Simulation summary

r2SCAN predicts that Rh3ScB4 (P63/m, #176) has an energy above the convex hull of 0.0 meV atom⁻¹, an E_coh of 6.28 eV atom⁻¹, a density of states at the Fermi level of 0.12 per eV per atom, a bare linear specific-heat coefficient γb of 2.32 mJ/(mol K²) and a density of 7.83 g/cm3.
r2SCAN predicts that Ba2PdGa3 (Fmmm) has an energy above the convex hull of 62 meV atom⁻¹, an E_coh of 3.36 eV atom⁻¹, a density of states at the Fermi level of 0.57 per eV per atom, a bare linear specific-heat coefficient γb of 8.04 mJ/(mol K²) and a density of 5.81 g/cm3.